* AgIn in Imma: PBEsol cell volume (8 atoms) 162.2 Å³, volume per atom 20.27 Å³